Computed values

| formula | symmetry | method | result |
|---|---|---|---|
| tetragonal BaCrS2 | P4/nmm | r2SCAN meta-GGA | energy above hull (E_hull) 14 meV/atom; cohesive energy per atom 4.52 eV/atom; density of states at the Fermi level 0.09 per eV per atom; Sommerfeld parameter γ from the bare DOS at EF 0.84 mJ/(mol K²); crystallographic density Dx 4.32 g/cc |
| LiNb10O18 | P21/c | r2SCAN meta-GGA | energy above hull (E_hull) 32 meV/atom; cohesive energy per atom 6.70 eV/atom; density of states at the Fermi level 0.23 per eV per atom; Sommerfeld parameter γ from the bare DOS at EF 15.7 mJ/(mol K²); crystallographic density Dx 5.71 g/cc |
| monoclinic Ca3TbTi4O12 | Pm | r2SCAN+U | energy above hull (E_hull) 0.0 meV/atom; density of states at the Fermi level 0.16 per eV per atom; Sommerfeld parameter γ from the bare DOS at EF 7.4 mJ/(mol K²); crystallographic density Dx 4.89 g/cc; total magnetic moment without the 4f contribution 1 μB per formula unit |
| trigonal Cs3Cu2CdBr9 | P-3m1 | r2SCAN+rVV10 | energy above hull (E_hull) 35 meV/atom; cohesive energy per atom 2.89 eV/atom; density of states at the Fermi level 0.24 per eV per atom; Sommerfeld parameter γ from the bare DOS at EF 8.4 mJ/(mol K²); crystallographic density Dx 5.13 g/cc |